Simulation summary

Rh4Sc2CaGe3 in P-4m2, No. 115 by r²SCAN -> cell volume (Z = 1) 178.1 Å³, volume per atom 17.81 Å³
Na2H4InO4Br in P4/nmm, No. 129 by SevenNet-l3i5+D3(BJ) (machine-learned potential) -> unit cell volume (24 atoms) 324.3 Å³
C17H16O3 in P21 by r2SCAN+rVV10 -> cell volume (Z = 2) 648.7 Å³, volume per atom 9.010 Å³
ZnBa2O2Cl2 in C2/m, No. 12 by MACE-MPA-0 (machine-learned potential) -> volume of the conventional unit cell (14 atoms) 342.0 Å³, volume per atom 24.43 Å³
Cu2CdSiSe4 in Ama2 by r²SCAN -> unit cell volume 731.2 Å³, number of formula units Z 4
Li7Rh5Cu2B4 in Cmmm by r²SCAN -> unit-cell volume (Z = 2) 427.3 Å³
GaInSTe2 in Cc, No. 9 by PET-OMat-S (machine-learned potential) -> volume of the conventional unit cell (20 atoms) 659.5 Å³
Ba3BO3As in P63/mmc, No. 194 by r2SCAN+rVV10 -> unit cell volume 363.2 Å³, number of formula units Z 2, volume per atom 22.70 Å³
AuNa5O2Te in P4/mmm, No. 123 by r²SCAN -> unit cell volume (9 atoms) 191.7 Å³
Sn2HfCa3N6 in C2/m, No. 12 by SevenNet-0 (machine-learned potential) -> cell volume (Z = 2) 319.7 Å³
CuCs4O3 in Cmcm, No. 63 by r²SCAN -> unit cell volume 1040 Å³, number of formula units Z 4
Pb2Tl2KCs in P4mm, No. 99 by r²SCAN -> cell volume V 240.3 Å³, number of formula units Z 1
Hg3Cd3Se2Te4 in P3m1, No. 156 by GGA-PBE -> unit cell volume 413.2 Å³, number of formula units Z 1
Ga3In3S3Te2Se in P31m, No. 157 by LDA -> unit cell volume 314.0 Å³, number of atoms in the cell 12, volume per atom 26.17 Å³
YCs6S4 in P63mc, No. 186 by r2SCAN+rVV10 -> unit-cell volume 897.8 Å³, number of atoms in the cell 22
WPtSe4 in R-3m, No. 166 by rev-vdW-DF2 -> volume of the unit cell (hexagonal axes, 18 atoms) 394.6 Å³